DFT results

With r²SCAN, we obtain for ZnRhF6 (space group R-3) an elastic constant (C11) of 60.7 GPa, an elastic constant (C12) of 9.3 GPa, an elastic constant (C13) of 35.9 GPa, an elastic constant (C33) of 96.6 GPa, an elastic constant (C44) of 40.0 GPa and an elastic constant (C14) of -16.2 GPa.
Calculations on ordered MgTe0.75Se0.25 (space group P-4m2, #115) with GW (G0W0@r2SCAN) yield a calculated least direct gap of 3.94 eV, a quasiparticle weight at valence top of 0.79, a quasiparticle weight at conduction bottom of 0.82, a calculated band gap with spin-orbit coupling of 3.69 eV and a calculated least direct gap with spin-orbit coupling of 3.69 eV.
Calculations on SrLaVO4 (space group Cc, #9) with HSE06 yield a sizes of the largest moments within atomic spheres (V) of 1.44 μB.
With r2SCAN shifted to the HSE06 gap, we obtain for Li2NbO3 (space group C2/m, #12) a calculated onset above band gap of 0.48 eV, an onset of direct absorption at 10 per μm of 2.15 eV, a direct absorption at 589 nm of 0.00 per μm and an efficiency of an ideal solar cell 0.5 μm thick by direct absorption of 14.0 %.
Calculations on the 119Sn Mössbauer spectrum of Li2Pd5Sn (space group I4/mmm, #139) with r²SCAN yield an isomer shift against CaSnO3 or SnO2 (Sn) of 1.49 mm/s, a quadrupole splitting (Sn) of -0.24 mm/s, a field gradient Vzz (Sn) of 2.91 ×10²¹ V/m² and a field gradient's asymmetry (Sn) of 0.00.
With LDA, we obtain for a freestanding sheet of Bi2Sb4S4Te5 an ionization energy of 5.4 eV.
Calculations on Ca2MgIr2Al (space group Ibam, #72) with r²SCAN yield a bulk modulus of 71 GPa.
Calculations on an Y3Tl gate electrode on amorphous silica with r2SCAN with HSE06 band edges (remark: a learned potential made the glass; doubtful) yield a hole barrier of 5.973 eV.
With r²SCAN, we obtain for wurtzite InSb (shear strain of +1.5% between the [0001] and [1-100] directions) an energy relative to the unstrained cell of 0.411 meV/atom and a shear stress of 0.253 GPa.
With HSE06, we obtain for the (11-20) SrVZnF6 surface (space group P312, #149) (8.1-Å-thick slab) a largest spin moment on one atom of 2.443 μB.
Calculations on Ba2Au3InGa4 (space group P-4m2, #115) with r²SCAN yield a states at Fermi level with spin-orbit coupling of 0.47 per eV per atom.
With WC, we obtain for the (110) ordered W0.625Mo0.375 surface (space group P4/mmm, #123) (6.7-Å-thick slab) (remark: doubtful: it includes the strain energy of another functional's geometry) a surface energy of 3.6 J/m2.